We ran r²SCAN+rVV10 shifted to the HSE06 gap on C₁₈H₁₇N₃ (space group #2) and found that its static index of refraction (electronic only) is 2.03, its high-frequency relative permittivity is 4.12, its n at 589 nm is 2.68, its long-wavelength birefringence is 1.025, its Δn at 589 nm is 2.338 and its direct absorption onset at α = 1 μm⁻¹ is 2.33 eV.

When La₂CoPdO₆ (space group #14) is calculated with r²SCAN+U shifted to the HSE06 gap, the static index of refraction (electronic only) is 2.64, the high-frequency relative permittivity is 6.94, the n at 589 nm is 3.02, the long-wavelength birefringence is 0.026, the Δn at 589 nm is 0.058 and the direct absorption onset at α = 1 μm⁻¹ is 2.56 eV.

When Bi(HF)(BF₄)₂F (space group #11) is calculated with r²SCAN shifted to the HSE06 gap + SOC, the static index of refraction (electronic only) is 1.51, the high-frequency relative permittivity is 2.29, the n at 589 nm is 1.53, the long-wavelength birefringence is 0.012, the Δn at 589 nm is 0.013 and the Abbe coefficient is 51.

When Gd₂MoO₆ (space group #121) is calculated with r²SCAN shifted to the HSE06 gap, the static index of refraction (electronic only) is 2.03, the high-frequency relative permittivity is 4.12, the n at 589 nm is 2.07, the long-wavelength birefringence is 0.027, the Δn at 589 nm is 0.030 and the Abbe coefficient is 32.

When Mg2TeSe (space group P4/mmm) is calculated with r²SCAN shifted to the HSE06 gap, the static index of refraction (electronic only) is 2.60, the high-frequency relative permittivity is 6.77, the n at 589 nm is 2.79, the long-wavelength birefringence is 0.003, the Δn at 589 nm is 0.005 and the direct absorption onset at α = 1 μm⁻¹ is 3.25 eV.

When SrZrTeO₆ (space group #149) is calculated with r²SCAN shifted to the HSE06 gap, the static index of refraction (electronic only) is 1.83, the high-frequency relative permittivity is 3.35, the n at 589 nm is 1.86, the long-wavelength birefringence is 0.099, the Δn at 589 nm is 0.108 and the Abbe coefficient is 42.

In the lab, Gd2O2S (P-3m1) shows a refractive index of 2.2. When hexagonal Gd₂O₂S is calculated with r²SCAN shifted to the HSE06 gap, the static index of refraction (electronic only) is 2.19, the high-frequency relative permittivity is 4.78, the n at 589 nm is 2.24, the long-wavelength birefringence is 0.007, the Δn at 589 nm is 0.007 and the Abbe coefficient is 29.

We ran r²SCAN+rVV10 shifted to the HSE06 gap on Rb₂BeGeSe₄ (space group #70) and found that its static index of refraction (electronic only) is 2.10, its high-frequency relative permittivity is 4.39, its n at 589 nm is 2.19, its long-wavelength birefringence is 0.149, its Δn at 589 nm is 0.170 and its Abbe coefficient is 15.